First-principles data

Ag2GaAlO4 (P-3m1), O vacancy, site 2d at 1/3 2/3 0.08
functional: r²SCAN with HSE06 band edges
remark: further charges may be stable
zero-phonon line for hole capture in charge state 0: 1.35 eV
lattice relaxation energy for hole capture by the 0 charge state: 0.55 eV
mean phonon energy ħω for hole capture at q = 0: 36 meV
lower limit on the Huang–Rhys factor for hole capture by a center of charge 0: 15.5
ΔEb (classical, nonradiative hole capture, q = 0): 0.29 eV
peak photon energy emitted if hole capture by the 0 charge state is radiative: 0.80 eV

C18H17NO (P-1)
functional: r²SCAN+rVV10
conduction-band effective mass: 2.90 m₀

fluorite europous fluoride
functional: RPBE
computed band gap Eg: 0.06 eV

Cu2HgSiSe2S2 (Fmm2), hydrogen interstitial defect
functional: hybrid DFT (HSE06)
(+/−) CTL above the VBM: 1.14 eV
(+/−) CTL below the CBM: 0.18 eV

BaCe(PO4)2 (barium cerium(IV) phosphate) (C2/c)
functional: DFT (r2SCAN)
E_hull: 0.0 meV/atom
crystal binding energy relative to isolated atoms: 6.03 eV atom⁻¹
density: 4.90 g cm⁻³

Cs3LaF7 (Cm)
functional: hybrid DFT (HSE06)
highest F on-site moment magnitude within atom-centered spheres: 0.55 μB

NiGa2S4 (nickel thiogallate) (C2)
functional: DFT (r2SCAN)
conduction-band effective mass: 7.10 m₀

La2AuGe (Fm-3m)
functional: AM05
computed band gap Eg: 0.00 eV